## cubic Fr$_2$NaTlF$_6$ [#225]
r²SCAN results
gap slope with pressure: 46.1 meV/GPa
calculated gap slope with log volume: -1.74 eV
calculated least direct gap slope with log volume: -1.74 eV
hydrostatic bulk modulus: 37.8 GPa

## Na2Zn2O3 [P21/c]
r²SCAN results
gap slope with pressure: 24.0 meV/GPa
calculated gap slope with log volume: -1.95 eV
calculated least direct gap slope with log volume: -1.95 eV
hydrostatic bulk modulus: 81.1 GPa

## monoclinic CuClF$_{10}$ [#14]
r2SCAN+rVV10 results
gap slope with pressure: -13.6 meV/GPa
calculated gap slope with log volume: 0.21 eV
calculated least direct gap slope with log volume: -0.38 eV
hydrostatic bulk modulus: 15.8 GPa

## triclinic C$_{15}$H$_{14}$O$_2$ [#2]
r2SCAN+rVV10 results
gap slope with pressure: -65.5 meV/GPa
calculated gap slope with log volume: 0.75 eV
calculated least direct gap slope with log volume: 0.75 eV
hydrostatic bulk modulus: 11.4 GPa

## C17H14CoN2O4 [P-1]
r2SCAN+rVV10 results
gap slope with pressure: 13.2 meV/GPa
calculated gap slope with log volume: -0.25 eV
calculated least direct gap slope with log volume: -0.25 eV
log moment slope with log volume: -0.02
hydrostatic bulk modulus: 19.0 GPa

## monoclinic Mn(SeO$_4$)$_2$ [#12]
r2SCAN+rVV10 results
gap slope with pressure: -13.0 meV/GPa
calculated gap slope with log volume: 0.22 eV
calculated least direct gap slope with log volume: 0.02 eV
log moment slope with log volume: 0.05
hydrostatic bulk modulus: 16.8 GPa

## CaPdF5 [Immm]
r²SCAN results
gap slope with pressure: -1.0 meV/GPa
calculated gap slope with log volume: 0.08 eV
calculated least direct gap slope with log volume: 0.54 eV
log moment slope with log volume: 0.94
hydrostatic bulk modulus: 74.4 GPa

## monoclinic Fe$_3$Al$_5$O$_{12}$ [#12]
r2SCAN+U results
gap slope with pressure: 9.0 meV/GPa
calculated gap slope with log volume: -1.76 eV
log moment slope with log volume: 0.03
hydrostatic bulk modulus: 196 GPa

## K2RaSnTe4 [I-42m]
r2SCAN+rVV10 results
gap slope with pressure: -69.4 meV/GPa
calculated gap slope with log volume: 1.41 eV
calculated least direct gap slope with log volume: 1.41 eV
hydrostatic bulk modulus: 20.4 GPa

## rhombohedral zirconium diselenide (ZrSe$_2$) [#166]
r2SCAN+rVV10 results
gap slope with pressure: -118 meV/GPa
calculated gap slope with log volume: 3.17 eV
calculated least direct gap slope with log volume: 0.76 eV
hydrostatic bulk modulus: 26.8 GPa

## Mg3PdO2(BO3)2 [C2/m]
r²SCAN results
gap slope with pressure: 18.5 meV/GPa
calculated gap slope with log volume: -2.79 eV
hydrostatic bulk modulus: 151 GPa

## triclinic C$_{26}$H$_{10}$F$_2$N$_4$Se$_2$ [#2]
r2SCAN+rVV10 results
gap slope with pressure: -11.3 meV/GPa
calculated gap slope with log volume: 0.15 eV
calculated least direct gap slope with log volume: -0.10 eV
hydrostatic bulk modulus: 13.4 GPa

## tetragonal Na$_5$Pr$_4$Si$_4$O$_{16}$F [#82]
r²SCAN results
remark: 4f levels left out
gap slope with pressure: 65.0 meV/GPa
calculated gap slope with log volume: -6.27 eV
calculated least direct gap slope with log volume: -6.17 eV
hydrostatic bulk modulus: 96.5 GPa

## monoclinic EuPSe$_3$ [#14]
r2SCAN+rVV10 results
gap slope with pressure: -23.8 meV/GPa
calculated gap slope with log volume: 0.84 eV
calculated least direct gap slope with log volume: 0.77 eV
log moment slope with log volume: 0.01
hydrostatic bulk modulus: 35.5 GPa

## rock-salt potassium iodide
r2SCAN+rVV10 results
gap slope with pressure: 193 meV/GPa
calculated gap slope with log volume: -2.71 eV
calculated least direct gap slope with log volume: -2.71 eV
hydrostatic bulk modulus: 14.0 GPa
measured: pressure slope of the gap = 171 meV/GPa (NaCl structure, from shift of lowest exciton absorption peak, up to 3 kbar, UV absorption under pressure), bulk modulus = 11.7 GPa (rocksalt, 293 K)

## orthorhombic C$_4$H$_6$MnO$_5$ [#33]
r2SCAN+U+rVV10 results
gap slope with pressure: -136 meV/GPa
calculated gap slope with log volume: 4.21 eV
calculated least direct gap slope with log volume: 4.36 eV
log moment slope with log volume: 0.03
hydrostatic bulk modulus: 31.0 GPa

## monoclinic Ba$_2$SnP$_2$ [#14]
r2SCAN+rVV10 results
gap slope with pressure: -20.1 meV/GPa
calculated gap slope with log volume: 0.78 eV
calculated least direct gap slope with log volume: 0.89 eV
hydrostatic bulk modulus: 38.8 GPa

## monoclinic Sr$_3$CaNb$_2$O$_9$ [#14]
r²SCAN results
gap slope with pressure: 8.7 meV/GPa
calculated gap slope with log volume: -1.13 eV
calculated least direct gap slope with log volume: -0.89 eV
hydrostatic bulk modulus: 130 GPa

## monoclinic MgMnGe$_2$O$_6$ [#15]
r2SCAN+U results
gap slope with pressure: -27.2 meV/GPa
calculated gap slope with log volume: 3.19 eV
log moment slope with log volume: 0.08
hydrostatic bulk modulus: 117 GPa

## monoclinic Na$_2$PdO$_3$ [#12]
r²SCAN results
gap slope with pressure: 22.4 meV/GPa
calculated gap slope with log volume: -2.36 eV
calculated least direct gap slope with log volume: -2.50 eV
hydrostatic bulk modulus: 106 GPa

## CuZn2SbSe4 [I-42m]
r2SCAN+rVV10 results
gap slope with pressure: -31.2 meV/GPa
calculated gap slope with log volume: 1.92 eV
calculated least direct gap slope with log volume: 0.03 eV
hydrostatic bulk modulus: 61.5 GPa

## tetragonal AuInS$_2$ [#121]
r2SCAN+rVV10 results
gap slope with pressure: 11.9 meV/GPa
calculated gap slope with log volume: -0.33 eV
hydrostatic bulk modulus: 27.6 GPa

## SrLaMgTaO6 [F-43m]
r²SCAN results
gap slope with pressure: 26.1 meV/GPa
calculated gap slope with log volume: -4.19 eV
calculated least direct gap slope with log volume: -4.29 eV
hydrostatic bulk modulus: 161 GPa